First-principles data

Calculations on Fe₅CoB₆ [Amm2, orthorhombic] with PET-OMat-S (machine-learned potential) yield a unit cell volume of 190.5 Å³ and a number of atoms in the cell of 24.
With SevenNet-0 (machine-learned potential), we obtain for CdAl4Sb4O [R3m] a unit cell volume (hexagonal axes, Z = 3) of 830.6 Å³.
With SevenNet-l3i5 (machine-learned potential), we obtain for MnCoB₂ [Pmc2₁, orthorhombic] a unit cell volume of 63.56 Å³, a number of formula units Z of 2 and a volume per atom of 7.945 Å³.
Calculations on Fr₃CsH₄O₄ [P1, triclinic] with HSE06 yield a unit cell volume (12 atoms) of 246.9 Å³ and a volume per atom of 20.58 Å³.